DFT results

* Lu4O5 (Cc): r²SCAN cell volume V 1117 Å³, number of atoms in the cell 72
* (ClO2F)2(Cl2)(ClF3)2 (P-1): r2SCAN+rVV10 unit cell volume (18 atoms) 301.7 Å³
* CsHgBrCl2 (P21/m): PET-MAD-S 1.6 (machine-learned potential) unit cell volume (Z = 2) 418.6 Å³, volume per atom 41.86 Å³
* L12 Pt3Ni: GGA-PBEsol conventional cell volume 55.91 Å³, number of formula units Z 1, volume per atom 13.98 Å³
* Ba3Sr2CdO6 (barium strontium cadmium oxide) (C2): GGA-PBEsol cell volume 437.9 Å³, number of atoms in the cell 24
* TiSi5N8 (R-3m): MACE-MPA-0 (machine-learned potential) unit cell volume (hexagonal axes, Z = 3) 374.7 Å³
* Cr3CBi (Cmcm): GGA-PBE unit cell volume (Z = 4) 288.8 Å³
* Eu9W4Pd intermetallic (P63/mmc): PBE+U conventional cell volume 892.6 Å³, number of formula units Z 2, volume per atom 31.88 Å³